According to r²SCAN+rVV10, C6H14CuN2O5 in C2/c, monoclinic has a conduction-band effective mass of 23.00 mₑ.
At the r²SCAN+rVV10 and HSE06 level, Ga4MnSe8Zn in P-4, tetragonal shows a wavenumber ν̃ of the most intense IR line of 238 cm-1, an intensity of the strongest infrared line of 612 km/mol, a total intensity of the IR-active modes of 2645 km/mol and a max. polar LO freq. of 277 cm-1.
According to HISS+SOC, the (100) surface of Ag2GeHgSe4 in I-42m, tetragonal (d_slab = 11.8 Å) has a calculated direct band gap of 1.895 eV.
According to r²SCAN, GaPd9Ta2 in P4/mmm, tetragonal has an average Bader volume of Ta of 12.9 Å^3, an average Bader volume of Pd of 15.8 Å^3 and an average Bader volume of Ga of 12.8 Å^3.
According to r²SCAN, Y5ZrP6 in C2/m has an average Bader volume of Y of 14.8 Å^3, an average Bader volume of Zr of 14.2 Å^3 and an average Bader volume of P of 29.3 Å^3.
At the HSEsol level, SbAs5S3Se6 in Cm shows a calculated direct band gap of 0.984 eV.
At the r²SCAN level, AgO4Te in P2_1/c, monoclinic shows an electron DOS effective mass of 0.98 mₑ, a conduction-band effective DOS at room temperature of 2.4e+19 cm⁻³, a splitting between the lowest CB and the next like-spin CB of 0.31 eV, a mh* of 3.2 mₑ, a density-of-states mass md* for holes of 6.6 mₑ and an effective density of states in the valence band at room temperature of 4.2e+20 cm⁻³.
According to r²SCAN+rVV10, Sb2Sn2Y5 in Cmce, orthorhombic has an elastic tensor component C44 of 34.3 GPa, an elastic tensor component C55 of 43.4 GPa and an elastic tensor component C66 of 15.7 GPa.
At the r²SCAN level, AlMoSi in P3_212, trigonal shows a Fermi-level density of states of 0.54 per eV per atom.
At the HSE06 level, B2BaFe2O7 in R32, rhombohedral shows a magnitude of the largest Fe magnetic moment within atomic spheres of 3.72 μ_B.
At the r²SCAN level, BaGe2Pt5 in Immm, orthorhombic shows a density ρ of 14.21 g/cm3, a signed distance to the hull of all other phases (positive above) of 29 meV/atom, a cohesive energy per atom of 5.40 eV per atom and a density of states at the Fermi energy of 0.33 per eV per atom.
At the r²SCAN level, Li5O6Tc in C2/m, monoclinic shows a m*h,b of 2.2 mₑ, a mh at 10° to the (001) plane normal of 2.4 mₑ and a hole mass 10° off the a-axis of 4.1 mₑ.